Computed values

C2ONBr (space group P-1)
functional: r2SCAN+rVV10
density: 2.43 g/cm3
signed distance to the hull of all other phases (positive above): 487 meV per atom
E_coh per atom: 4.85 eV/atom

Ba2Tl3Al (space group P3m1)
functional: r2SCAN meta-GGA
density: 7.66 g/cm3
signed distance to the hull of all other phases (positive above): 50 meV per atom
E_coh per atom: 2.74 eV/atom
N(E_F): 0.08 per eV per atom